r2SCAN meta-GGA gives LiRh<sub>2</sub>Ge (#225) an imaginary part of the interband dielectric function at 0.5 eV of 16, an imaginary part of the interband dielectric function at 0.75 eV of 12, an imaginary part of the interband dielectric function at 1 eV of 13, an imaginary part of the interband dielectric function at 1.25 eV of 13, an imaginary part of the interband dielectric function at 1.5 eV of 14 and an imaginary part of the interband dielectric function at 2 eV of 15. r2SCAN meta-GGA gives LaNiIn<sub>2</sub> (#63) an imaginary part of the interband dielectric function at 3 eV of 12 and an imaginary part of the interband dielectric function at 5 eV of 7.1. r2SCAN meta-GGA gives SrY<sub>5</sub>Zn<sub>6</sub> (#65) an imaginary part of the interband dielectric function at 0.5 eV of 43, an imaginary part of the interband dielectric function at 0.75 eV of 23, an imaginary part of the interband dielectric function at 1 eV of 16, an imaginary part of the interband dielectric function at 1.25 eV of 16, an imaginary part of the interband dielectric function at 1.5 eV of 16 and an imaginary part of the interband dielectric function at 2 eV of 17. r2SCAN meta-GGA gives RuRh<sub>6</sub>Ga (#123) an imaginary part of the interband dielectric function at 0.5 eV of 122, an imaginary part of the interband dielectric function at 0.75 eV of 98, an imaginary part of the interband dielectric function at 1 eV of 88, an imaginary part of the interband dielectric function at 1.25 eV of 89, an imaginary part of the interband dielectric function at 1.5 eV of 75 and an imaginary part of the interband dielectric function at 2 eV of 39. r2SCAN meta-GGA predicts that Zr<sub>2</sub>AlSn<sub>3</sub> (#38) has an imaginary part of the interband dielectric function at 0.5 eV of 41, an imaginary part of the interband dielectric function at 0.75 eV of 29, an imaginary part of the interband dielectric function at 1 eV of 27, an imaginary part of the interband dielectric function at 1.25 eV of 26, an imaginary part of the interband dielectric function at 1.5 eV of 24 and an imaginary part of the interband dielectric function at 2 eV of 23. r2SCAN meta-GGA gives IrCu<sub>2</sub>Zn<sub>6</sub> (#164) an imaginary part of the interband dielectric function at 3 eV of 11 and an imaginary part of the interband dielectric function at 5 eV of 7.8. r2SCAN meta-GGA gives V<sub>2</sub>CrNi (#123) an imaginary part of the interband dielectric function at 0.5 eV of 79, an imaginary part of the interband dielectric function at 0.75 eV of 47, an imaginary part of the interband dielectric function at 1 eV of 38, an imaginary part of the interband dielectric function at 1.25 eV of 33, an imaginary part of the interband dielectric function at 1.5 eV of 26 and an imaginary part of the interband dielectric function at 2 eV of 23. r²SCAN+rVV10 gives Sn<sub>3</sub>SeS<sub>2</sub> (#164) an imaginary part of the interband dielectric function at 0.5 eV of 20, an imaginary part of the interband dielectric function at 0.75 eV of 16, an imaginary part of the interband dielectric function at 1 eV of 16, an imaginary part of the interband dielectric function at 1.25 eV of 20, an imaginary part of the interband dielectric function at 1.5 eV of 23 and an imaginary part of the interband dielectric function at 2 eV of 33.